{"formula": "Er3Cu3Sb4", "sg": "I-43d", "case": "temperature: 300, doping: 20", "xc": "scattering in proportion to the density of states in r2SCAN with spin-orbit coupling", "S (n-type, 10²⁰ cm⁻³, 300 K, τ ∝ 1/DOS) [μV/K]": -23, "S (p = 10²⁰ cm⁻³, T = 300 K, τ⁻¹ ∝ DOS) [μV/K]": 128}